Calculations on Ba₇GeTa₁₆O₄₈ (space group P31m) with DFT-PBEsol yield a shear modulus of 33 GPa and a Young's modulus of 88 GPa.
With hybrid DFT (HSE06), we obtain for Cd₃O₂S (space group Cmc2₁) a magnetic moment of 0.0 μB/atom.